DFT results

BaAg4In4 intermetallic [P4_2/nmc]
functional: DFT-r2SCAN
energy above hull (E_hull): 60 meV per atom
cohesive energy of the solid: 2.79 eV/atom
total DOS at the Fermi energy: 0.41 per eV per atom
γ_bare: 8.64 mJ/(mol K²)
density ρ: 7.72 g/cm3

Ag1 O8 P2 Rh1 [P-1]
functional: DFT-r2SCAN
vibrational entropy at 50 K: 16 J/(mol K)
vibrational entropy at 100 K: 52 J/(mol K)
vibrational entropy at 200 K: 132 J/(mol K)
vibrational entropy at 298 K: 203 J/(mol K)
vibrational entropy at 600 K: 367 J/(mol K)
vibrational entropy at 1000 K: 508 J/(mol K)

hexagonal MgB2
functional: r²SCAN with the coupling to phonons
Sommerfeld constant γ from r2SCAN: 2.56 mJ/(mol K²)
experimental value: Sommerfeld coefficient 2.7 mJ/(mol K²) (normal state, from fields up to 16 T, specific heat)

VNi3Se4 [Imm2]
functional: PBEsol+DMFT
Sommerfeld coefficient γ: 36.136 mJ/(mol K²)

CaTi4O8 [P-1]
functional: r²SCAN+U
isochoric heat capacity CV at T = 50 K: 25 J/(mol K)
isochoric heat capacity CV at T = 100 K: 81 J/(mol K)
isochoric heat capacity CV at T = 200 K: 186 J/(mol K)
isochoric heat capacity CV at T = 298 K: 243 J/(mol K)
isochoric heat capacity CV at T = 600 K: 299 J/(mol K)
isochoric heat capacity CV at T = 1000 K: 315 J/(mol K)

mercury cadmium telluride Hg2CdTe3 [Cc]
functional: r²SCAN+rVV10
isochoric heat capacity CV at T = 50 K: 88.2 J/(mol K)
isochoric heat capacity CV at T = 100 K: 126.6 J/(mol K)
isochoric heat capacity CV at T = 200 K: 143.4 J/(mol K)
isochoric heat capacity CV at T = 298 K: 146.4 J/(mol K)
isochoric heat capacity CV at T = 600 K: 148.8 J/(mol K)
isochoric heat capacity CV at T = 1000 K: 149.4 J/(mol K)

FeInAl2 intermetallic [I4/mmm]
functional: PBEsol+DMFT
Sommerfeld coefficient γ: 12.040 mJ/(mol K²)

GdFeO3-type LaTiO3
functional: PBEsol+DMFT
Sommerfeld coefficient γ: 12.180 mJ/(mol K²)

CaLa2Sc [P4/mmm]
functional: DFT-r2SCAN
energy above hull (E_hull): 76 meV per atom
cohesive energy of the solid: 3.42 eV/atom
total DOS at the Fermi energy: 1.18 per eV per atom
γ_bare: 11.12 mJ/(mol K²)
density ρ: 4.17 g/cm3

HfCu2Ga2 intermetallic [I4/mmm]
functional: DFT-r2SCAN
energy above hull (E_hull): 82 meV per atom
cohesive energy of the solid: 4.23 eV/atom
total DOS at the Fermi energy: 0.34 per eV per atom
γ_bare: 4.00 mJ/(mol K²)
density ρ: 9.77 g/cm3
SOC-corrected formation energy: -0.261 eV/atom

Pd2Ni intermetallic [I4/mmm]
functional: PBEsol+DMFT
Sommerfeld coefficient γ: 32.16 mJ/(mol K²)

half-Heusler ScNiSb [F-43m]
functional: DFT-PBEsol
mean coefficient of linear thermal expansion at T = 300 K: 9.754 ×10⁻⁶ K⁻¹
Grüneisen γ(300 K): 1.600
molar heat capacity at constant pressure and 300 K: 70.65 J/(mol K)
entropy at 298.15 K: 89.67 J/(mol K)